Calculated properties

formula & space group & theory & magnetic moment [μ_B/atom] \\
\hline
MoCdTlF$_6$ & #163 & r²SCAN+U & 0.3 \\